DFT results

| Crystal | Space group | Case | Method | Result | experiment |
|---|---|---|---|---|---|
| MnSb (manganese antimonide) | Pmma | - | r2SCAN meta-GGA | energy above hull 137 meV/atom; cohesive energy 2.99 eV/atom; states at Fermi level 0.47 per eV per atom; unenhanced Sommerfeld coefficient 2.20 mJ/(mol K²); density 6.65 g/cm³; formation energy with spin-orbit coupling -0.097 eV/atom | MnSb (P63/mmc): density = 6.9 g/cm³; MnSb (hexagonal, P63/mmc): formation enthalpy = -27.2 kJ/mol (298 K) |
| Co1 Mn1 | P3m1 | -2.4% biaxial strain in the (10-10) plane | PBEsol+DMFT | electronic heat capacity coefficient γ 12.740 mJ/(mol K²) | - |